With r2SCAN+rVV10, we obtain for KSbOSe (space group Cc) a unit cell volume of 413.8 Å³ and a number of atoms in the cell of 16.

Calculations on AgAu5 (space group P-62m) with r2SCAN yield a unit cell volume (6 atoms) of 105.1 Å³.

With HSE06+D3, we obtain for C14H8S2 (space group P21/c) a unit cell volume (48 atoms) of 537.4 Å³.

Calculations on Ba2Sc2Sb2P (space group I4/mmm, tetragonal) with MACE-MPA-0 (machine-learned potential) yield a unit cell volume of 446.4 Å³, a number of formula units Z of 2 and a volume per atom of 31.88 Å³.

Calculations on PdRhRu12 (space group P2/m, monoclinic) with PBEsol yield a unit cell volume of 188.4 Å³ and a number of formula units Z of 1.

Calculations on ordered NiGa0.25Al0.75 (space group P4/mmm, tetragonal) with PBEsol yield a unit cell volume (8 atoms) of 94.13 Å³.

Calculations on ordered Ge0.4Si0.6 (space group Cm, monoclinic) with MACE-MPA-0 (machine-learned potential) yield a unit cell volume (20 atoms) of 429.0 Å³ and a volume per atom of 21.45 Å³.

Calculations on Ba2InTaO6 (space group Fm-3m) with PBEsol yield a unit cell volume of 565.7 Å³, a number of atoms in the cell of 40 and a volume per atom of 14.14 Å³.

Calculations on Dy2CoGa8 (space group P4/mmm, tetragonal) with r2SCAN yield a unit cell volume (11 atoms) of 193.4 Å³.

With PET-OMat-S (machine-learned potential), we obtain for V2CrTa3C6 (space group P-6) a unit cell volume of 130.7 Å³, a number of formula units Z of 1 and a volume per atom of 10.89 Å³.

With r2SCAN+rVV10, we obtain for Th4PdAg (space group I422, tetragonal) a unit cell volume (Z = 2) of 322.0 Å³.

With PET-OMAD-S (machine-learned potential), we obtain for TaInS2 (space group P-6m2, hexagonal) a unit cell volume of 80.50 Å³ and a number of formula units Z of 1.

Calculations on Ag3VO4 (silver orthovanadate) (space group Imm2, orthorhombic) with r2SCAN yield a unit cell volume (16 atoms) of 231.1 Å³.

With PET-OMAD-S (machine-learned potential), we obtain for ordered Mg0.25Cd0.75S0.75Se0.25 (space group Cm, monoclinic) a unit cell volume of 399.8 Å³, a number of atoms in the cell of 16 and a volume per atom of 24.99 Å³.

With PBE+D3, we obtain for Rb3Ta2AsS11 (space group Cc, monoclinic) a unit cell volume (68 atoms) of 1741 Å³.

Calculations on GeO (germanium monoxide) (space group Fm-3m, cubic) with LDA yield a unit cell volume of 100.3 Å³ and a number of atoms in the cell of 8.

With PBEsol, we obtain for BaTlS6I (space group P-6m2, hexagonal) a unit cell volume of 268.5 Å³ and a number of atoms in the cell of 9.

Calculations on Zr2Ru3PdSi2Ge (space group Amm2, orthorhombic) with HSEsol yield a unit cell volume (18 atoms) of 269.6 Å³.

Calculations on Sr6CrTi5IrV11O48 (space group P1) with r2SCAN yield a unit cell volume of 1027 Å³, a number of formula units Z of 1 and a volume per atom of 14.27 Å³.

Calculations on Sr3AcRhO6 (space group R-3c, rhombohedral) with r2SCAN yield a unit cell volume (hexagonal axes) of 1004 Å³ and a number of formula units Z of 6.

Calculations on LaCdAg3Si2 (space group Amm2, orthorhombic) with SevenNet-l3i5 (machine-learned potential) yield a unit cell volume of 280.5 Å³ and a number of atoms in the cell of 14.

With r2SCAN+rVV10, we obtain for K2SiO3 (space group C2/m) a unit cell volume (Z = 4) of 403.4 Å³ and a volume per atom of 16.81 Å³.

With LDA, we obtain for Ba2SnTiO6 (space group Fm-3m, cubic) a unit cell volume (Z = 4) of 522.2 Å³.

Calculations on Sc8Bi3SbS4 (space group Fmm2) with HSE06 yield a unit cell volume of 1423 Å³, a number of atoms in the cell of 64 and a volume per atom of 22.23 Å³.